r²SCAN run on Sr2TcO4 [I4/mmm, no. 139] finished: avg. spin mag. moment per Tc (own + induced) = 2.59 μB
r²SCAN run on Ti2Fe5AlB2 [P4/mbm, no. 127] finished: local magnetic moment on Ti = -0.55 μB, local magnetic moment on Al = -0.04 μB, local magnetic moment on B = -0.10 μB
r2SCAN+rVV10 run on Fr4Sb2S5 [Cm] finished: number of electrons in occupied 5s states per Sb atom = 1.7, occupied Sb 5s band center relative to the valence band maximum = -8.42 eV, number of electrons in occupied 5p states per Sb atom = 2.7, number of electrons in occupied 3p states per S atom = 4.9, occupied S 3p band center relative to the valence band maximum = -1.38 eV
r²SCAN run on Au7P10I [P-31m, no. 162], at T = 600 K finished: ω at 50% κph accumulation = 54 cm-1, ω at 90% κph accumulation = 236 cm-1
r²SCAN run on Ca2AuGe2 [C2/m, no. 12] finished: average Au-site bond length (4 nearest neighbors) = 2.728 angstrom
r²SCAN run on FeNi5Pt6 [Cmmm] finished: shortest Ni–Pt distance = 2.61 angstrom, shortest Fe–Pt distance = 2.62 angstrom
r²SCAN run on EuPt4In [F-43m, no. 216], (110) facet, terminated by EuPt2In over 2 Pt finished: work function = 3.7 eV
r²SCAN run on Y6PS5 [C2/m, no. 12] finished: number of electrons in occupied 4d states per Y atom = 2.1, number of electrons in occupied 3p states per P atom = 3.9, DOS-weighted average of E − EF over occupied P 3p states = -3.70 eV, number of electrons in occupied 3p states per S atom = 4.7, DOS-weighted average of E − EF over occupied S 3p states = -5.47 eV